Simulation summary

Calculations on Ta4AlC2As (space group P-6m2, hexagonal) with DFT-r2SCAN yield an energy above the convex hull of 92 meV per atom, an E_coh of 7.28 eV atom⁻¹, a DOS at the Fermi level of 0.32 per eV per atom, a γ_band of 6.08 mJ/(mol K²), a crystal density of 12.34 g/cm3 and an E_form (SOC) of -0.587 eV atom⁻¹.

Calculations on Li2Ba3NpO6 (space group C2/m, monoclinic) with DFT-r2SCAN yield an energy above the convex hull of 112 meV per atom, an E_coh of 5.29 eV atom⁻¹, a DOS at the Fermi level of 0.06 per eV per atom, a γ_band of 1.7 mJ/(mol K²), a crystal density of 5.69 g/cm3 and an E_form (SOC) of -2.748 eV atom⁻¹.

Calculations on Ca3PdAl3 (space group C2/m, monoclinic) with DFT-r2SCAN yield an energy above the convex hull of 66 meV per atom, an E_coh of 3.47 eV atom⁻¹, a DOS at the Fermi level of 0.54 per eV per atom, a γ_band of 8.82 mJ/(mol K²) and a crystal density of 2.92 g/cm3.

With DFT-r2SCAN, we obtain for Cu6Au5Ga (space group Cmmm, orthorhombic) an energy above the convex hull of 15 meV per atom, an E_coh of 3.67 eV atom⁻¹, a DOS at the Fermi level of 0.30 per eV per atom, a γ_band of 8.4 mJ/(mol K²), a crystal density of 13.85 g/cm3 and an E_form (SOC) of -0.075 eV atom⁻¹.

Calculations on Sr3Y3MgSe8 (space group R-3m, rhombohedral) with r2SCAN+rVV10 yield an energy above the convex hull of 48 meV per atom, an E_coh of 4.95 eV atom⁻¹, a DOS at the Fermi level of 0.21 per eV per atom, a γ_band of 7.5 mJ/(mol K²) and a crystal density of 4.74 g/cm3.

Calculations on Sc2W4Ge3C3 (space group C2/c, monoclinic) with DFT-r2SCAN yield an energy above the convex hull of 109 meV per atom, an E_coh of 6.48 eV atom⁻¹, a DOS at the Fermi level of 0.43 per eV per atom, a γ_band of 12.0 mJ/(mol K²), a crystal density of 10.69 g/cm3 and an E_form (SOC) of -0.262 eV atom⁻¹.

With DFT-r2SCAN, we obtain for YNi3P2 (space group C2/m, monoclinic) an energy above the convex hull of 9 meV per atom, an E_coh of 5.13 eV atom⁻¹, a DOS at the Fermi level of 0.50 per eV per atom, a γ_band of 7.02 mJ/(mol K²) and a crystal density of 6.79 g/cm3.

Calculations on Ti6Si2S (space group P-62m, hexagonal) with DFT-r2SCAN yield an energy above the convex hull of 2 meV per atom, an E_coh of 5.37 eV atom⁻¹, a DOS at the Fermi level of 0.65 per eV per atom, a γ_band of 13.77 mJ/(mol K²) and a crystal density of 4.60 g/cm3.

Calculations on ZrPt2Cu (space group Pmmn) with DFT-r2SCAN yield an energy above the convex hull of 0.0 meV per atom, an E_coh of 6.13 eV atom⁻¹, a DOS at the Fermi level of 0.35 per eV per atom, a γ_band of 3.32 mJ/(mol K²), a crystal density of 14.4 g/cm3 and an E_form (SOC) of -0.876 eV atom⁻¹.

With DFT-r2SCAN, we obtain for TiTa (space group P21/m, monoclinic) an energy above the convex hull of 58 meV per atom, an E_coh of 6.27 eV atom⁻¹, a DOS at the Fermi level of 1.13 per eV per atom, a γ_band of 5.32 mJ/(mol K²), a crystal density of 10.78 g/cm3 and an E_form (SOC) of 0.049 eV atom⁻¹.

With r2SCAN+rVV10, we obtain for gallium bismuthide (GaBi) (space group P4/nmm, tetragonal) an energy above the convex hull of 74 meV per atom, an E_coh of 2.72 eV atom⁻¹, a DOS at the Fermi level of 0.36 per eV per atom, a γ_band of 1.70 mJ/(mol K²), a crystal density of 8.61 g/cm3 and an E_form (SOC) of 0.084 eV atom⁻¹.

With DFT-r2SCAN, we obtain for LaY3Mg4 (space group P4/mmm, tetragonal) an energy above the convex hull of 6 meV per atom, an E_coh of 3.00 eV atom⁻¹, a DOS at the Fermi level of 0.96 per eV per atom, a γ_band of 18.16 mJ/(mol K²) and a crystal density of 3.65 g/cm3.

Calculations on Sr2BiGeSe5 (space group Cmc21, orthorhombic) with r2SCAN+rVV10 yield an energy above the convex hull of 26 meV per atom, an E_coh of 3.92 eV atom⁻¹, a DOS at the Fermi level of 0.05 per eV per atom, a γ_band of 0.99 mJ/(mol K²), a crystal density of 5.67 g/cm3 and an E_form (SOC) of -1.224 eV atom⁻¹.

With DFT-r2SCAN, we obtain for Sc4TiIn3 (space group I4/mmm, tetragonal) an energy above the convex hull of 6 meV per atom, an E_coh of 3.95 eV atom⁻¹, a DOS at the Fermi level of 0.52 per eV per atom, a γ_band of 9.76 mJ/(mol K²) and a crystal density of 5.38 g/cm3.

Calculations on Rb2BaV3F12 (space group C2/m, monoclinic) with r2SCAN+U yield an energy above the convex hull of 21 meV per atom, a DOS at the Fermi level of 0.18 per eV per atom, a γ_band of 7.6 mJ/(mol K²) and a crystal density of 3.89 g/cm3.

With DFT-r2SCAN, we obtain for Th5Sn4 (space group P63/mcm, hexagonal) an energy above the convex hull of 0.0 meV per atom, an E_coh of 5.41 eV atom⁻¹, a DOS at the Fermi level of 0.67 per eV per atom, a γ_band of 14.31 mJ/(mol K²), a crystal density of 10.08 g/cm3 and an E_form (SOC) of -0.675 eV atom⁻¹.

Calculations on Ba3PtO5 (space group P4/mbm) with DFT-r2SCAN yield an energy above the convex hull of 88 meV per atom, an E_coh of 5.06 eV atom⁻¹, a DOS at the Fermi level of 0.74 per eV per atom, a γ_band of 15.75 mJ/(mol K²), a crystal density of 7.08 g/cm3 and an E_form (SOC) of -2.181 eV atom⁻¹.

Calculations on ordered Ba0.5Ca0.5CuAs (space group P-3m1, trigonal) with DFT-r2SCAN yield an energy above the convex hull of 3 meV per atom, an E_coh of 3.86 eV atom⁻¹, a DOS at the Fermi level of 0.07 per eV per atom, a γ_band of 0.51 mJ/(mol K²) and a crystal density of 5.64 g/cm3.

With DFT-r2SCAN, we obtain for La12Ru6In (space group Im-3, cubic) an energy above the convex hull of 73 meV per atom, an E_coh of 4.88 eV atom⁻¹, a DOS at the Fermi level of 0.95 per eV per atom, a γ_band of 42.6 mJ/(mol K²) and a crystal density of 7.20 g/cm3.

With DFT-r2SCAN, we obtain for LaRhSi2 (space group R-3m) an energy above the convex hull of 25 meV per atom, an E_coh of 5.65 eV atom⁻¹, a DOS at the Fermi level of 0.40 per eV per atom, a γ_band of 3.72 mJ/(mol K²) and a crystal density of 6.38 g/cm3.

Calculations on NiPd5Cu4 (space group P4/mmm) with DFT-r2SCAN yield an energy above the convex hull of 10 meV per atom, an E_coh of 4.16 eV atom⁻¹, a DOS at the Fermi level of 0.46 per eV per atom, a γ_band of 10.9 mJ/(mol K²) and a crystal density of 10.65 g/cm3.

Calculations on LaYCu4 (space group Immm, orthorhombic) with DFT-r2SCAN yield an energy above the convex hull of 11 meV per atom, an E_coh of 4.15 eV atom⁻¹, a DOS at the Fermi level of 0.54 per eV per atom, a γ_band of 7.56 mJ/(mol K²) and a crystal density of 6.88 g/cm3.

With DFT-r2SCAN, we obtain for NiPd3 (space group P4/mmm, tetragonal) an energy above the convex hull of 0.0 meV per atom, an E_coh of 4.26 eV atom⁻¹, a DOS at the Fermi level of 0.75 per eV per atom, a γ_band of 7.08 mJ/(mol K²) and a crystal density of 11.24 g/cm3.

With DFT-r2SCAN, we obtain for Fe5Pt6Ga (space group Immm, orthorhombic) an energy above the convex hull of 8 meV per atom, an E_coh of 5.42 eV atom⁻¹, a DOS at the Fermi level of 0.46 per eV per atom, a γ_band of 13.1 mJ/(mol K²), a crystal density of 14.97 g/cm3 and an E_form (SOC) of -0.377 eV atom⁻¹.